First-principles data

crystal  space group  case  functional  result
CaHfPt2Sc  No. 119  -  r²SCAN  E_above_hull 51 meV/atom; cohesive energy E_c 5.77 eV/atom; density of states at the Fermi level 0.75 per eV per atom; Sommerfeld constant without mass enhancement 8.90 mJ/(mol K²); ρ 9.65 g cm⁻³; formation energy with SOC -1.005 eV/atom
Ti5Zn2  No. 12  -  r²SCAN  E_above_hull 48 meV/atom; cohesive energy E_c 3.87 eV/atom; density of states at the Fermi level 0.83 per eV per atom; Sommerfeld constant without mass enhancement 13.72 mJ/(mol K²); ρ 5.38 g cm⁻³
SeTeTi  No. 156  -  PBEsol+DMFT  coefficient of the T-linear term in the electronic heat capacity 3.177 mJ/(mol K²)
Co3Ni2PdPt2  No. 47  -1.2% [001] uniaxial strain  PBEsol+DMFT  coefficient of the T-linear term in the electronic heat capacity 208.32 mJ/(mol K²)
ilmenite-type CuO3V  No. 148  element: Cu  r2SCAN, harmonic, at constant volume  lattice specific heat at 298 K in the harmonic approximation (r2SCAN) 96.0 J/(mol K)
IrLaSi2  No. 63  -  r²SCAN  E_above_hull 0.0 meV/atom; cohesive energy E_c 6.11 eV/atom; density of states at the Fermi level 0.46 per eV per atom; Sommerfeld constant without mass enhancement 4.32 mJ/(mol K²); ρ 8.26 g cm⁻³; formation energy with SOC -1.008 eV/atom
PTi3  No. 223  -  PBEsol+DMFT  coefficient of the T-linear term in the electronic heat capacity 17.316 mJ/(mol K²)
monoclinic scandium oxyfluoride (ScOF)  No. 14  -  r²SCAN  vibrational entropy at 50 K 1.5 J/(mol K); vibrational entropy at 100 K 9.3 J/(mol K); vibrational entropy at 200 K 32.1 J/(mol K); vibrational entropy at 298 K 53.1 J/(mol K); vibrational entropy at 600 K 98.7 J/(mol K); vibrational entropy at 1000 K 135.3 J/(mol K)
MoPt2  No. 63  -  r²SCAN  E_above_hull 16 meV/atom; cohesive energy E_c 6.04 eV/atom; density of states at the Fermi level 0.46 per eV per atom; Sommerfeld constant without mass enhancement 3.24 mJ/(mol K²); ρ 17.74 g cm⁻³; formation energy with SOC -0.356 eV/atom
Cd2MgYb  No. 225  -  r²SCAN  E_above_hull 0.0 meV/atom; cohesive energy E_c 1.78 eV/atom; density of states at the Fermi level 0.76 per eV per atom; Sommerfeld constant without mass enhancement 7.16 mJ/(mol K²); ρ 7.57 g cm⁻³; formation energy with SOC -0.317 eV/atom
GaRhTa4  No. 97  -  PBEsol+DMFT  coefficient of the T-linear term in the electronic heat capacity 13.512 mJ/(mol K²)
B2 DyMg  -  -  r2SCAN, quasi-harmonic to first order, at constant pressure, with the electrons' part, if any  heat capacity at constant pressure at 300 K (r2SCAN) 49.8 J/(mol K)
CoIn2(100)  No. 70  3.9 Å slab  PBEsol+DMFT  coefficient of the T-linear term in the electronic heat capacity 26.772 mJ/(mol K²)
AsC2Nb4Sn  No. 187  -  r²SCAN  E_above_hull 5 meV/atom; cohesive energy E_c 6.51 eV/atom; density of states at the Fermi level 0.46 per eV per atom; Sommerfeld constant without mass enhancement 8.72 mJ/(mol K²); ρ 8.07 g cm⁻³; formation energy with SOC -0.622 eV/atom
La6MnSn2S14  P3  -  r²SCAN  constant-volume heat capacity at 50 K 166 J/(mol K); constant-volume heat capacity at 100 K 345 J/(mol K); constant-volume heat capacity at 200 K 490 J/(mol K); constant-volume heat capacity at 298 K 531 J/(mol K); constant-volume heat capacity at 600 K 564 J/(mol K); constant-volume heat capacity at 1000 K 570 J/(mol K)
MgTiRhIn  F-43m  -  PET-OMAD-S (machine-learned potential)  min. optical phonon freq. at Γ (imag. as negative) 149.9 cm^-1; mean linear expansion coefficient α at 300 K 13.03 ppm/°C; Grüneisen γ(300 K) 2.098; heat capacity at 300 K under constant pressure 94.68 J/(mol K); standard entropy at 298.15 K 129.28 J/(mol K)
CaP2Ru2  No. 139  -  r²SCAN  E_above_hull 0.0 meV/atom; cohesive energy E_c 5.32 eV/atom; density of states at the Fermi level 0.25 per eV per atom; Sommerfeld constant without mass enhancement 2.95 mJ/(mol K²); ρ 6.24 g cm⁻³
NbPdRu2  No. 123  -  r²SCAN  E_above_hull 46 meV/atom; cohesive energy E_c 6.01 eV/atom; density of states at the Fermi level 0.70 per eV per atom; Sommerfeld constant without mass enhancement 6.64 mJ/(mol K²); ρ 11.37 g cm⁻³
NiP2Zr  No. 129  -  r²SCAN  vibrational entropy at 50 K 4.8 J/(mol K); vibrational entropy at 100 K 24.8 J/(mol K); vibrational entropy at 200 K 68.8 J/(mol K); vibrational entropy at 298 K 102.4 J/(mol K); vibrational entropy at 600 K 168.0 J/(mol K); vibrational entropy at 1000 K 218.0 J/(mol K)
Fe6GaB2  Immm  -  r2SCAN, harmonic, at constant volume  lattice specific heat at 298 K in the harmonic approximation (r2SCAN) 189.9 J/(mol K)
Mo2N4TaW  No. 164  at a pressure of 6 GPa  PBEsol+DMFT  coefficient of the T-linear term in the electronic heat capacity 6.904 mJ/(mol K²)
FeNNi2Zn  No. 123  -  r²SCAN  E_above_hull 21 meV/atom; cohesive energy E_c 4.21 eV/atom; density of states at the Fermi level 0.37 per eV per atom; Sommerfeld constant without mass enhancement 4.35 mJ/(mol K²); ρ 7.91 g cm⁻³
BiSi2Y6  No. 71  -  r²SCAN  E_above_hull 77 meV/atom; cohesive energy E_c 4.69 eV/atom; density of states at the Fermi level 0.57 per eV per atom; Sommerfeld constant without mass enhancement 12.06 mJ/(mol K²); ρ 5.51 g cm⁻³; formation energy with SOC -0.646 eV/atom
bulk Pd5In3  -  -  r²SCAN  volume change on formation from the elements -12.8 %; enthalpy of formation -454.4 kJ/mol; reaction energy for formation from competing phases -10.4 kJ/mol
YZnZr2  No. 99  -  r²SCAN  E_above_hull 80 meV/atom; cohesive energy E_c 4.36 eV/atom; density of states at the Fermi level 0.84 per eV per atom; Sommerfeld constant without mass enhancement 7.92 mJ/(mol K²); ρ 6.04 g cm⁻³
Co2Cu5Al  R-3m  +0.75% uniaxial strain along [0001]  PBEsol+DMFT  coefficient of the T-linear term in the electronic heat capacity 71.480 mJ/(mol K²)
AuPdRuV  No. 47  -  PBEsol+DMFT  coefficient of the T-linear term in the electronic heat capacity 16.404 mJ/(mol K²)
Au5Sn with Fe on 2 of 20 Au sites and Zn on 2 of 4 Sn sites  -  -  r²SCAN  volume change on formation from the elements -1.43 %; enthalpy of formation -0.0178 eV/atom; reaction energy for formation from competing phases 0.064 eV/atom
BaGa2Sr  No. 38  -  r²SCAN  E_above_hull 45 meV/atom; cohesive energy E_c 2.83 eV/atom; density of states at the Fermi level 0.94 per eV per atom; Sommerfeld constant without mass enhancement 8.88 mJ/(mol K²); ρ 4.49 g cm⁻³
Cu2GeMnS2Te2  No. 5  -  r²SCAN  constant-volume heat capacity at 50 K 69.6 J/(mol K); constant-volume heat capacity at 100 K 128.8 J/(mol K); constant-volume heat capacity at 200 K 174.4 J/(mol K); constant-volume heat capacity at 298 K 187.2 J/(mol K); constant-volume heat capacity at 600 K 196.0 J/(mol K); constant-volume heat capacity at 1000 K 198.4 J/(mol K)
LaCoBN  P4/nmm  -  PBEsol  min. optical phonon freq. at Γ (imag. as negative) 113.3 cm^-1; mean linear expansion coefficient α at 300 K 7.290 ppm/°C; Grüneisen γ(300 K) 1.480; heat capacity at 300 K under constant pressure 79.88 J/(mol K); standard entropy at 298.15 K 84.88 J/(mol K)
S4Sc3Y  No. 221  -  PET-OMAD-S (machine-learned potential)  mean linear expansion coefficient α at 300 K 12.18 ppm/°C; Grüneisen γ(300 K) 1.840; heat capacity at 300 K under constant pressure 182.96 J/(mol K); standard entropy at 298.15 K 211.44 J/(mol K)